First-principles data

RaGaSiH (space group P63mc, #186)
functional: r2SCAN
total magnetic moment per formula unit: 0.00 μB